Cs3La2ScSe6 in C2/m by r2SCAN+rVV10 -> electron density of states mass 1.3 m_e, effective density of conduction states at 300 K 3.9e+19 per cm³, distance to the next conduction band 0.24 eV, hole mass 1.1 m_e, hole density of states mass 1.8 m_e, effective density of valence states at 300 K 6.1e+19 per cm³
Rb2Li2PdO4 in C2/m by r2SCAN -> electron density of states mass 6.9 m_e, effective density of conduction states at 300 K 4.5e+20 per cm³, distance to the next conduction band 1.09 eV, hole mass 5.6 m_e, hole density of states mass 9.4 m_e, effective density of valence states at 300 K 7.2e+20 per cm³
KTcF8 in P4/nmm by r2SCAN -> electron density of states mass 15 m_e, effective density of conduction states at 300 K 1.4e+21 per cm³, distance to the next conduction band 0.00 eV, hole mass 17 m_e, hole density of states mass 14 m_e, effective density of valence states at 300 K 1.3e+21 per cm³
C10H4Cl8N2Zn in P42nm by r2SCAN+rVV10 -> electron density of states mass 4.1 m_e, effective density of conduction states at 300 K 2.1e+20 per cm³, distance to the next conduction band 0.00 eV, hole mass 17 m_e, hole density of states mass 11 m_e, effective density of valence states at 300 K 9.3e+20 per cm³
CaAg2F4 in Cmmm by r2SCAN -> electron density of states mass 0.53 m_e, effective density of conduction states at 300 K 9.6e+18 per cm³, distance to the next conduction band 4.20 eV, hole mass 1.5 m_e, hole density of states mass 3.9 m_e, effective density of valence states at 300 K 1.9e+20 per cm³
LaScIrO6 in P-31c by r2SCAN -> electron density of states mass 11 m_e, effective density of conduction states at 300 K 9.5e+20 per cm³, distance to the next conduction band of its spin 0.00 eV, hole mass 3.3 m_e, hole density of states mass 3.4 m_e, effective density of valence states at 300 K 1.5e+20 per cm³
CsEuTaS4 in P21/m by r2SCAN+rVV10 -> electron density of states mass 2.3 m_e, effective density of conduction states at 300 K 8.5e+19 per cm³, distance to the next conduction band of its spin 0.21 eV, distance to the conduction bottom of the other spin 0.05 eV, hole density of states mass 20 m_e, effective density of valence states at 300 K 2.3e+21 per cm³
HgNpSnCl6 in P312 by r2SCAN+rVV10 -> electron density of states mass 14 m_e, effective density of conduction states at 300 K 1.4e+21 per cm³, distance to the next conduction band of its spin 0.00 eV, distance to the conduction bottom of the other spin 0.54 eV, hole mass 2.1 m_e, hole density of states mass 1.2 m_e
CuAt in I4/m by r2SCAN+rVV10 -> electron density of states mass 0.71 m_e, effective density of conduction states at 300 K 1.5e+19 per cm³, distance to the next conduction band 2.30 eV, hole mass 0.63 m_e, hole density of states mass 3.2 m_e, effective density of valence states at 300 K 1.4e+20 per cm³
KZnSF in P63mc by r2SCAN -> electron density of states mass 0.33 m_e, effective density of conduction states at 300 K 4.7e+18 per cm³, distance to the next conduction band 0.32 eV, hole mass 0.91 m_e, hole density of states mass 3.1 m_e, effective density of valence states at 300 K 1.4e+20 per cm³
Ca2InGaF8 in P2/m by r2SCAN -> electron density of states mass 0.93 m_e, effective density of conduction states at 300 K 2.3e+19 per cm³, distance to the next conduction band 1.84 eV, hole mass 2.4 m_e, hole density of states mass 5.0 m_e, effective density of valence states at 300 K 2.8e+20 per cm³
C14H17N3O5 in P-1 by r2SCAN+rVV10 -> electron density of states mass 11 m_e, effective density of conduction states at 300 K 8.9e+20 per cm³, distance to the next conduction band 0.01 eV, hole mass 29 m_e, hole density of states mass 14 m_e, effective density of valence states at 300 K 1.4e+21 per cm³
TiVO4 in Pm by r2SCAN+U -> electron density of states mass 3.4 m_e, effective density of conduction states at 300 K 1.6e+20 per cm³, distance to the next conduction band of its spin 0.00 eV, distance to the conduction bottom of the other spin 0.41 eV, hole mass 4.3 m_e, hole density of states mass 4.8 m_e
K4MgZnSn2 in C2/m by r2SCAN -> electron density of states mass 0.91 m_e, effective density of conduction states at 300 K 2.2e+19 per cm³, distance to the next conduction band 0.32 eV, hole mass 0.95 m_e, hole density of states mass 1.1 m_e, effective density of valence states at 300 K 2.8e+19 per cm³
CuHgSI in Pna21 by r2SCAN+rVV10 -> electron density of states mass 0.25 m_e, effective density of conduction states at 300 K 3.1e+18 per cm³, distance to the next conduction band 0.89 eV, hole mass 1.4 m_e, hole density of states mass 1.7 m_e, effective density of valence states at 300 K 5.6e+19 per cm³
PrSiP3 in Pna21 by r2SCAN -> electron density of states mass 1.2 m_e, effective density of conduction states at 300 K 3.1e+19 per cm³, distance to the next conduction band 0.00 eV, hole mass 0.62 m_e, hole density of states mass 1.3 m_e, effective density of valence states at 300 K 3.9e+19 per cm³